Simulation summary

r²SCAN run on AgIn12Sn6 (R-3) finished: calculated energy gap including spin-orbit interaction = 0.00 eV